Bi3 O14 Sb1 Sr4 [C2/m] by r²SCAN => mean distance from the Sr site to its first shell of neighbours 2.645 Å